First-principles data

## orthorhombic La3Mg4Sn4 [Immm]
r2SCAN meta-GGA results
E above hull: 37 meV/atom
atomization energy per atom: 3.51 eV/atom
N(E_F): 0.40 per eV per atom
unrenormalized Sommerfeld coefficient γ_0: 10.4 mJ/(mol K²)
volumetric mass density: 5.38 g/cm³
spin-orbit-corrected formation energy per atom: -0.635 eV/atom